First-principles data

SCAN gives Sc2GaAlN4 [#123] (at 7.5 GPa) a calculated minimum direct band gap of 1.238 eV. AK13 predicts that Mg2OS [Pmmn] (+0.8% biaxial strain in the (001) plane) has a calculated minimum direct band gap of 4.984 eV. MS-B86bl gives CsZnI3 [#36] a calculated minimum direct band gap of 3.545 eV. HSE06 gives LaPbO2Br [#107] a calculated minimum direct band gap of 4.190 eV. HSE06+D3(BJ) gives GeI3F [#62] (at 4.5 GPa) a calculated minimum direct band gap of 2.501 eV and a directionally averaged hole effective mass (harmonic mean) of 0.645 mₑ. HSE12 gives BaHfWN4 [#11] a calculated minimum direct band gap of 3.351 eV. PBEsol predicts that Pb4SnS4Se [#166] (remark: doubtful: the gap is so narrow that the bands may be crossed or inverted) has a calculated minimum direct band gap of 0.059 eV. HSE06+D3(BJ) predicts that C4H6N4O3Se2 [P-1] has a calculated minimum direct band gap of 4.231 eV. optB88-vdW gives PbZn3Se2Te2 [#25] (lattice fixed to that of CdZn3Se2Te2) a calculated minimum direct band gap of 1.273 eV. PBEsol gives BaCuSbSe3 [#11] a calculated minimum direct band gap of 0.535 eV. HSEsol predicts that MgCd3SeTe3 [#156] (-2.4% biaxial strain parallel to (0001)) has a calculated minimum direct band gap of 1.232 eV and a median optical transition energy of 5.346 eV. HISS gives a Cs2Pd3S4(110) slab [#69] (5.4 Å thick layer) a calculated minimum direct band gap of 1.214 eV. HSE06 predicts that Cd2HgSe3 [#9] (-0.75% biaxial strain parallel to (001)) has a calculated minimum direct band gap of 0.937 eV, an energy relative to the unstrained structure of 1.044 meV per atom and an average in-plane stress (tensile positive) of -0.667 GPa. DD-RSH-CAM gives YVS4 [#2] a calculated minimum direct band gap of 3.084 eV. HISS+SOC gives Lu3Si2N3O4 [I-4m2] a calculated minimum direct band gap of 4.589 eV. GW (G0W0@r²SCAN) gives Cs2GeF6 [#225] a calculated minimum direct band gap of 10.82 eV.